DFT results

crystal  space group  functional  result
TaNiPt6  Fmmm  r²SCAN  distance to the convex hull 65 meV per atom; crystal binding energy relative to isolated atoms 6.24 eV per atom; DOS at EF 0.68 per eV per atom; band-structure Sommerfeld coefficient γ_band 12.88 mJ/(mol K²); mass density 19.55 g/cc; formation enthalpy with spin-orbit coupling -0.388 eV per atom
CrTi4S8  R-3m  r²SCAN  distance to the convex hull 57 meV per atom; crystal binding energy relative to isolated atoms 4.97 eV per atom; DOS at EF 0.54 per eV per atom; band-structure Sommerfeld coefficient γ_band 16.6 mJ/(mol K²); mass density 3.44 g/cc
NiSb₃Zr₅  #193  r²SCAN  distance to the convex hull 0.0 meV per atom; crystal binding energy relative to isolated atoms 5.32 eV per atom; DOS at EF 0.68 per eV per atom; band-structure Sommerfeld coefficient γ_band 14.49 mJ/(mol K²); mass density 7.86 g/cc; formation enthalpy with spin-orbit coupling -0.796 eV per atom
MgAgIn2  R-3m  r²SCAN  distance to the convex hull 67 meV per atom; crystal binding energy relative to isolated atoms 2.40 eV per atom; DOS at EF 0.35 per eV per atom; band-structure Sommerfeld coefficient γ_band 3.28 mJ/(mol K²); mass density 6.84 g/cc
Sr2Cu3Ga4Ge  P-4m2  r²SCAN  distance to the convex hull 81 meV per atom; crystal binding energy relative to isolated atoms 3.40 eV per atom; DOS at EF 0.38 per eV per atom; band-structure Sommerfeld coefficient γ_band 9.0 mJ/(mol K²); mass density 6.24 g/cc
La2Cu2Al  C2/c  r²SCAN  distance to the convex hull 17 meV per atom; crystal binding energy relative to isolated atoms 4.13 eV per atom; DOS at EF 0.67 per eV per atom; band-structure Sommerfeld coefficient γ_band 7.90 mJ/(mol K²); mass density 6.36 g/cc
YNiPt  Imma  r²SCAN  distance to the convex hull 54 meV per atom; crystal binding energy relative to isolated atoms 5.68 eV per atom; DOS at EF 0.45 per eV per atom; band-structure Sommerfeld coefficient γ_band 3.15 mJ/(mol K²); mass density 11.25 g/cc; formation enthalpy with spin-orbit coupling -0.853 eV per atom
BiRh₂Y  #123  r²SCAN  distance to the convex hull 104 meV per atom; crystal binding energy relative to isolated atoms 4.88 eV per atom; DOS at EF 0.61 per eV per atom; band-structure Sommerfeld coefficient γ_band 5.80 mJ/(mol K²); mass density 10.83 g/cc; formation enthalpy with spin-orbit coupling -0.507 eV per atom
Sc5Au4In  P4/mmm  r²SCAN  distance to the convex hull 13 meV per atom; crystal binding energy relative to isolated atoms 4.41 eV per atom; DOS at EF 0.63 per eV per atom; band-structure Sommerfeld coefficient γ_band 14.9 mJ/(mol K²); mass density 9.36 g/cc; formation enthalpy with spin-orbit coupling -0.817 eV per atom
AlY₅Zn₄  #123  r²SCAN  distance to the convex hull 2 meV per atom; crystal binding energy relative to isolated atoms 3.41 eV per atom; DOS at EF 0.78 per eV per atom; band-structure Sommerfeld coefficient γ_band 18.3 mJ/(mol K²); mass density 5.33 g/cc
HgSn2Bi2  P4/mbm  r2SCAN+rVV10  distance to the convex hull 153 meV per atom; crystal binding energy relative to isolated atoms 2.40 eV per atom; DOS at EF 0.44 per eV per atom; band-structure Sommerfeld coefficient γ_band 5.20 mJ/(mol K²); mass density 9.52 g/cc; formation enthalpy with spin-orbit coupling 0.159 eV per atom
Ga₂Pt₂Ti₃  #12  r²SCAN  distance to the convex hull 90 meV per atom; crystal binding energy relative to isolated atoms 5.19 eV per atom; DOS at EF 0.39 per eV per atom; band-structure Sommerfeld coefficient γ_band 6.51 mJ/(mol K²); mass density 10.17 g/cc; formation enthalpy with spin-orbit coupling -0.742 eV per atom